We ran r2SCAN with HSE06 band edges on a nitrogen-for-oxygen substitution (N<sub>O</sub>) in zinc aluminum oxide ZnAl<sub>10</sub>O<sub>16</sub> (R3m) (site 9b at 0.15 0.85 0.27) (remark: further charges may be stable) and found that its number of unpaired electrons per defect of charge 0 is 1 and its number of unpaired electrons per defect of charge -1 is 0.00.

When intermetallic Sc<sub>5</sub>ZrAu<sub>6</sub> (Immm) is calculated with r²SCAN, the occupation n_3d per Sc atom is 1.9, the band center ε_3d − E<sub>F</sub> of occupied Sc states is -2.39 eV, the occupation n_4d per Zr atom is 3.2, the band center ε_4d − E<sub>F</sub> of occupied Zr states is -1.85 eV, the occupation n_5d per Au atom is 9.6 and the band center ε_5d − E<sub>F</sub> of occupied Au states is -5.17 eV.

We ran HSE06 on Sn2Ge3S2Se3 (R3m) (at 2 GPa) and found that its computed lowest direct band-gap energy E<sub>dir</sub> is 0.372 eV.

When intermetallic SrCaAu<sub>4</sub>In<sub>2</sub> (R-3m) is calculated with r²SCAN, the Fermi-level DOS including spin-orbit effects is 0.40 per eV per atom.

When the barium calcium manganese selenide BaCaMnSe<sub>3</sub> (Cmcm) is calculated with r2SCAN+rVV10, the energy above the hull (EAH) is 24 meV atom⁻¹, the E<sub>coh</sub> per atom is 4.55 eV per atom and the mass density is 4.72 g cm⁻³.

We ran r2SCAN+rVV10 on the (101) surface of AgCuHgSnSe<sub>4</sub> (I-4) (top layer Se, then Hg and, on the other side, top layer Cu, then Se) and found that its mean surface energy γ is 0.42 J m-2 and its average tensile surface stress (τ<sub>11</sub> + τ<sub>22</sub>)/2 is 0.2 N/m.

We ran r²SCAN on the gadolinium platinum phosphide GdPtP (P-6m2) and found that its total magnetic moment per atom is 2.4 Bohr magnetons per atom.

We ran r2SCAN+U on the barium manganese hafnium oxide Ba<sub>2</sub>MnHfO<sub>6</sub> (Fm-3m) and found that its V/N is 13 Å³/atom.